DFT results

According to r2SCAN+rVV10, BaAsN (C2/m) has a reflectance (450 nm) of 28 %, a reflectance (550 nm) of 18 %, a reflectance (633 nm) of 18 % and a reflectance (650 nm) of 19 %.

According to r²SCAN, Heusler SnFeCo₂ has a reflectance (450 nm) of 45 %, a reflectance (550 nm) of 64 %, a reflectance (633 nm) of 64 % and a reflectance (650 nm) of 63 %.